Calculated properties

compound  symmetry  method  γ [mJ/(mol K²)]
intermetallic Tc2CuIn8  P4/mmm, No. 123  PBEsol with the coupling to phonons  34.89
tungsten technetium germanide (W2Tc5Ge2)  I4/mmm, No. 139  PBEsol with the coupling to phonons  22.56
Nb4N5  I4/m  PBEsol with the coupling to phonons  7.54
nickel zinc nitride (Ni3ZnN)  Pm-3m, No. 221  PBEsol with the coupling to phonons  12.04
NbRh7  Fm-3m  PBEsol with the coupling to phonons  26.27
Zr3Mo3SiC5  R3m  PBEsol with the coupling to phonons  12.65
technetium silicide (Tc5Si3)  I4/mcm, No. 140  PBEsol with the coupling to phonons  33.95